Computed values

HSE06 gives O vacancy in K2Zr(BO3)2 in R-3m a (2+/1+) CTL above the VBM of 2.90 eV, a (2+/1+) CTL below the CBM of 2.40 eV, a (1+/0) CTL above the VBM of 3.03 eV, a (1+/0) CTL below the CBM of 2.27 eV, a (0/1-) CTL above the VBM of 5.02 eV and a (0/1-) CTL below the CBM of 0.28 eV. r2SCAN+U predicts that NiRaAtO6 in C2, No. 5 has a spin splitting between the valence band edges of 0.60 eV and a conduction band edge splitting ΔEc between spin channels of 0.18 eV. PBEsol with spin–orbit coupling predicts that IrBaGe3 in I4mm, No. 107 has an intrinsic resistivity at 300 K of 29.0 uOhm cm. r2SCAN with HSE06 band edges predicts that Na on Lu's site in NaLuS2 in R-3m (in the growth that favours it most) (remark: further charges may be stable) has an E_f(q = 0, EF = E_VBM) of 2.06 eV, an E_f(q = -1, EF = E_VBM) of 2.31 eV and an E_f(q = -2, EF = E_VBM) of 3.11 eV.